First-principles data

r2SCAN+rVV10 with HSE06 band edges gives interstitial H in Ag2BeSnSe4 [I-4] (in the growth that favours it most) (remark: further charges may be stable) a formation energy with Fermi level at valence band top (charge +1) of 0.74 eV and a formation energy with Fermi level at valence band top (charge -1) of 3.05 eV.
r2SCAN with HSE06 band edges gives a Sr-site vacancy in cubic ordered Ba0.25Sr0.75F2 [Pm-3m, #221] (at the chemical potential limit most favorable to the defect) (remark: further charges may be stable) a formation energy with Fermi level at valence band top (charge -1) of 4.37 eV and a formation energy with Fermi level at valence band top (charge -2) of 7.44 eV.